Simulation summary

compound	space group	functional	unit cell volume [Å³]	number of atoms in the cell	volume per atom [Å³]
Ga2AlPBi2	I-4m2	PBEsol	330.3	12	27.52